Computed values

Calculations on MgRhIrGa (F-43m, cubic) with r²SCAN yield an orbital-resolved DOS at E_F for Rh 4d (eV⁻¹ per Rh atom) of 0.32, an orbital-resolved DOS at E_F for Ir 5d (eV⁻¹ per Ir atom) of 0.34, an orbital-resolved DOS at E_F for Ga 4s (eV⁻¹ per Ga atom) of 0.035 and an orbital-resolved DOS at E_F for Ga 4p (eV⁻¹ per Ga atom) of 0.17.

Calculations on DyNi3Al9 (R32) with r²SCAN yield a L* (CIELAB colour) of 77, a CIE 1976 a* coordinate of -1, a CIELAB b* of -4 and a metric chroma C*_ab of 4.

Calculations on Ni2Cu7 (P-62m, hexagonal) with PBEsol yield a bulk modulus B of 178 GPa.

With r²SCAN, we obtain for Hf2Ta2C2AsP (Pm, monoclinic) a bulk modulus B of 216 GPa.

With r²SCAN, we obtain for ScNbH4 (P4/mmm, tetragonal) a D(E_F) of 0.27 per eV per atom.

With r²SCAN, we obtain for SrNi2In (R-3m, rhombohedral) a reflectivity for light of wavelength 450 nm of 51 %, a reflectivity for light of wavelength 550 nm of 49 %, a reflectivity for light of wavelength 633 nm of 49 % and a reflectivity for light of wavelength 650 nm of 49 %.

With r2SCAN + spin-orbit coupling, we obtain for electrons in Ca2BiVO6 (Cmc21) (remark: The electrons are so heavy that they may hop rather than move in bands, which the calculation assumes) an absolute Seebeck coefficient S(T = 300 K) at doping level N = 1e+18 cm⁻³ of -754 uV/K, an absolute Seebeck coefficient S(T = 300 K) at doping level N = 1e+19 cm⁻³ of -556 uV/K, an absolute Seebeck coefficient S(T = 300 K) at doping level N = 1e+20 cm⁻³ of -359 uV/K and an absolute Seebeck coefficient S(T = 300 K) at doping level N = 1e+21 cm⁻³ of -170 uV/K.

Calculations on CoNiAl3 (P-4c2, tetragonal) with r²SCAN yield a mass density of 5.05 g cm⁻³, a cohesive energy per atom of 4.35 eV/atom and an electronic DOS g(E_F) of 0.216 per eV per atom.